Computed values

tetragonal cesium hydrosulfide (I4/m) by r²SCAN+rVV10 -> K/μ 1.57, longitudinal wave speed c_L 3.05 km/s, speed of sound (transverse waves) 1.79 km/s, average speed of sound 1.99 km/s, T_Debye 202 K, minimum lattice thermal conductivity κ_min 0.43 W/m·K
tetragonal intermetallic CuInAl (P4/nmm) by r²SCAN -> imaginary part of the interband dielectric function at 0.5 eV 70, imaginary part of the interband dielectric function at 0.75 eV 33, imaginary part of the interband dielectric function at 1 eV 17, imaginary part of the interband dielectric function at 1.25 eV 12, imaginary part of the interband dielectric function at 1.5 eV 11, imaginary part of the interband dielectric function at 2 eV 18
hexagonal intermetallic AgCu (P63/mmc), cell parameters taken from SnCu by BEEF-vdW (remark: without LO-TO splitting) -> highest phonon wavenumber at q = 0 (without LO–TO splitting) 186 cm^-1
monoclinic Na2CrH2F8 (C2/m) by HSE06 -> maximum absolute local magnetic moment on Cr (atomic-sphere integration) 1.64 μ_B
orthorhombic LaRh2GeN (Cmcm) by r²SCAN -> bulk modulus K 168 GPa
amorphous Sn45Zn40W15 oxide by r²SCAN+rVV10 (remark: a learned potential made the glass) -> mass density ρ_m 6.47 g/cm3
trigonal BaBi8O (barium bismuth oxide) (P3m1) by a learned potential, on a structure that the potential relaxed and DFT didn't -> equilibrium volume V_0 from ML force field relaxation only (no DFT relaxation) 33.69 Å³ per atom, formation energy from a machine-learning potential on its own relaxed structure without DFT relaxation -0.469 eV/atom, energy relative to competing phases from a machine-learning potential, on a geometry optimized with the potential but not with DFT 105 meV/atom
scheelite-type barium tungstate by r²SCAN -> vibrational free energy at 50 K 63 meV/atom, vibrational free energy at 100 K 60 meV/atom, vibrational free energy at 200 K 45 meV/atom, vibrational free energy at 298 K 22 meV/atom, vibrational free energy at 600 K -85 meV/atom, vibrational free energy at 1000 K -281 meV/atom
Pd3CuAl (Cmcm) by r²SCAN -> closest Pd–Al contact distance 2.54 angstrom, closest Pd–Cu contact distance 2.55 angstrom
Hf2TiAgN (P4/mmm) by r²SCAN -> ħω_p 3.19 eV, v_F,rms 4.11 ×10⁵ m/s, ρλ 21.4 ×10⁻¹⁶ Ω m², ħω_p,min 2.75 eV, ω_p,max 3.39 eV, ρλ product along the best axis 19.7 ×10⁻¹⁶ Ω m²
trigonal manganese antimonate (P321) by r²SCAN+U -> bulk modulus K 159 GPa
trigonal V2O2(CN2) (P-3m1) by HSE06 -> calculated band-gap energy 2.83 eV
triclinic C15H8Br2O3 (P-1) by r²SCAN+rVV10 -> distance to the convex hull 283 meV/atom, E_coh 5.34 eV/atom, crystallographic density D_x 2.02 g/cm3
CaAl2O4 (P21/c), Ca on Al's site, site 4e at 0.3 0.1 0.89 by r²SCAN with HSE06 band edges -> PL FWHM (300 K, electron capture, initial charge 0) 0.80 eV
NaInSi2O6 (C2/c) by r²SCAN -> maximum phonon frequency 1152 cm^-1, ω_LO,max at Γ 1152 cm^-1, centroid of the phonon DOS 457 cm^-1, T_D derived from the average phonon frequency 877 K, largest gap in the vibrational density of states (VDOS) 115 cm^-1, zero-point energy correction 85.1 meV/atom
monoclinic Sc3ZrO (scandium zirconium oxide) (Cm), (1 1 0) surface, terminated by half a layer of Sc over ScZr by r²SCAN -> WF 3.34 eV
tetragonal intermetallic FeCo5Ga4 (P4/mmm) by r²SCAN -> magnetic moment per atom 0.51 μB/atom
MgRh2Al2 (P4/mbm) by r²SCAN -> mean atomic volume 14.9 Å³ per atom
orthorhombic Ti2Ga3N5 (titanium gallium nitride) (Imm2) by r²SCAN -> formation energy -0.91 eV/atom
monoclinic sodium ditellurite (C2/c), Pr-for-Na substitution, Wyckoff position 8f (0.17, 0.01, 0.71), at the chemical potential limit most favorable to the defect by r²SCAN with HSE06 band edges (remark: further charges may be stable) -> ΔH_f (E_F = E_VBM + E_g/2) 1.89 eV
trigonal intermetallic CoAg4Cu3 (P3m1) by PBEsol+DMFT -> largest local d moment surviving at long times in the paramagnet 1.642 μ_B, largest equal-time local magnetic moment of any d shell 1.853 μ_B
LiBeP (P63mc) by ensemble Monte Carlo (on r²SCAN's valleys corrected by HSE06) -> v_drift (electrons, F = 100 kV/cm) 0.82 10⁷ cm/s
amorphous Zr44Ta28Mg15Y13 oxide by r²SCAN+rVV10 (remark: a learned potential made the glass) -> dens. 6.051 g/cm3, Young's modulus 114.701 GPa, average cation CN 6.054, mean bond distance 2.098 angstrom, formation energy per atom -3.416 eV/atom
cubic Ti4Co7Ge6 (titanium cobalt germanide) (Im-3m), Ni-for-Ti substitution, 12.5% Ni-doped by HISS -> near-Fermi-level density of states (DOS, window half-width ≈ 0.4 eV) 0.214 states/eV per atom
hexagonal potassium nonahydridorhenate(VII) (P-62m), structure from r2SCAN relaxation by HISS -> calculated band-gap energy 6.97 eV
tetragonal Li2BeTiO4 (lithium beryllium titanium oxide) (I-4) by r²SCAN -> mean atomic volume 9.7 Å³ per atom
Fe6Zn2Ga (C2/m) by r²SCAN + SOC -> μ₀M_spin 1.58 T
rhombohedral BeZn3Te4 (beryllium zinc telluride) (R3m) by LDA -> calculated minimum vertical band gap 1.385 eV
cubic intermetallic Cr2Rh (Fd-3m) by r²SCAN -> bulk modulus K 271 GPa
film of P63/mcm Ti5Si3 (10-10) on Pca21 ZrO2 (110) by r²SCAN+rVV10 with HSE06 band edges (remark: this method failed a lab check: a barrier's change between two metals on one substrate) -> E_c − E_F at the interface 0.875 eV, E_F − E_v at the interface 4.63 eV
letovicite (N3H13S2O8) by HSE06 -> calculated minimum direct band gap 7.49 eV, calculated E_g (with SOC) 7.47 eV
Y3Pd20P6 (Fm-3m) by r²SCAN -> elastic constant C11 234 GPa, elastic constant C12 130 GPa, elastic constant C44 31.6 GPa